## ZrGeSi (Cmcm)
r2SCAN results
unit cell volume: 210.2 Å³
number of formula units Z: 4
volume per atom: 17.52 Å³

## Ti6InSn (Pm-3, #200)
r2SCAN results
unit-cell volume (8 atoms): 143.6 Å³

## PtNi2PdGe2Si2 (Pm, #6)
PBEsol results
unit cell volume (8 atoms): 111.5 Å³

## KAgPo (P4/nmm, #129)
PBEsol results
unit-cell volume: 188.9 Å³
number of formula units Z: 2
volume per atom: 31.48 Å³

## RuO3 (P6322, #182)
r2SCAN results
unit-cell volume: 83.80 Å³
number of formula units Z: 2

## ZrSnO4 (P2/c, #13)
HSE06 results
unit-cell volume: 145.7 Å³
number of formula units Z: 2

## CsB2F7 (Imm2, #44)
PBE results
volume of the unit cell: 414.2 Å³
number of formula units Z: 2
volume per atom: 20.71 Å³

## antiperovskite Sr3NSb
PET-MAD-S 1.6 (machine-learned potential) results
unit cell volume: 138.8 Å³
number of atoms in the cell: 5

## Rh2Ga2Ge (P-3m1, #164)
TM results
remark: doubtful: the cell isn't fully relaxed
volume of the unit cell: 77.16 Å³
number of formula units Z: 1

## Al3Sb2P (Cmc21, #36)
PBEsol results
unit cell volume: 619.3 Å³
number of formula units Z: 4

## PbHg4S5 (Imm2, #44)
PBE results
volume of the conventional unit cell (Z = 2): 572.9 Å³
volume per atom: 28.64 Å³

## TaMoRuIr5 (Pmm2)
PBEsol results
unit cell volume (8 atoms): 114.9 Å³

## Sc3GaN (Cmcm, #63)
r2SCAN results
unit-cell volume (20 atoms): 338.8 Å³
volume per atom: 16.94 Å³

## HfInBiSe (P-3m1, #164)
r2SCAN+rVV10 results
cell volume: 221.4 Å³
number of atoms in the cell: 8

## AgBC4N4 (P-43m)
HSE06 results
volume of the conventional unit cell: 193.4 Å³
number of atoms in the cell: 10

## Zn2Co3NiO8 (R-3m, #166)
PBE+U results
conventional cell volume (hexagonal axes): 412.9 Å³
number of atoms in the cell: 42